Q: What does PBEsol+DMFT give for MgSc2Fe intermetallic [P4/mmm]?
A: The electronic specific heat coefficient Cel/T is 5.048 mJ/(mol K²).